{"compound": "pyrope garnet Mg3Al2Si3O12", "system": "substitutional lithium impurity at the magnesium site (Li_Mg), at the chemical potential limit most favorable to the defect", "method": "r2SCAN with HSE06 band edges", "remark": "further charges may be stable", "E_form (E_F at midgap) [eV]": -0.15}
{"compound": "monoclinic Sc2NiGeSi", "space_group": "C2/m", "method": "hybrid DFT (HSE06)", "maximum magnitude of the atomic-sphere moment μ(Sc) [μB]": 0.19}
{"compound": "trigonal Y2Co4In3", "space_group": "P-3m1", "method": "PET-OMat-S (machine-learned potential)", "stiffness matrix element C44 [GPa]": 18.21, "polycrystalline Poisson's ratio ν (Hill average)": 0.358, "speed of sound (longitudinal, polycrystalline) [km s⁻¹]": 4.071, "polycrystalline transverse sound velocity [km s⁻¹]": 1.914, "Debye characteristic temperature from elastic data [K]": 245.5}
{"compound": "tetragonal ScGeO", "space_group": "P4/nmm", "method": "DFT (r2SCAN)", "calculated VBM–CBM gap [eV]": 0.0}
{"compound": "orthorhombic BaYb2O4", "space_group": "Pnma", "method": "r2SCAN shifted to the HSE06 gap", "photon energy at which the direct absorption coefficient reaches 1 μm⁻¹ [eV]": 4.73, "calculated E_onset − E_g [eV]": 0.20, "photon energy at which the direct absorption coefficient reaches 10 μm⁻¹ [eV]": 4.95, "α at 589 nm (direct transitions only) [per μm]": 0.00, "theoretical maximum power conversion efficiency of a 0.5 μm thick solar cell from direct absorption [%]": 0.0}
{"compound": "rhombohedral HgCdSeS", "space_group": "R3m", "system": "selenium antisite on the sulfur site (Se_S), at the chemical potential limit most favorable to the defect", "method": "r2SCAN+rVV10 with HSE06 band edges", "remark": "Its formation energy is below zero at every Fermi level, so either the crystal takes up this defect in bulk, or a competing phase that would limit it isn't listed", "ΔE_f(q = 0) with the Fermi energy at the VBM [eV]": -0.11}
{"compound": "tetragonal Zr2Pd2InBi", "space_group": "I-42d", "method": "DFT (r2SCAN)", "high-frequency edge of the phonon DOS [1/cm]": 206, "highest Γ-point LO phonon wavenumber [1/cm]": 206, "average phonon frequency [1/cm]": 141, "first-moment Debye temperature [K]": 270, "widest phononic band gap [1/cm]": 7, "zero-point vibrational energy [meV/atom]": 26.2}
{"compound": "tetragonal BaCu2O2", "space_group": "I4_1/amd", "method": "hybrid DFT (HSE06)", "calculated minimum vertical band gap [eV]": 2.684}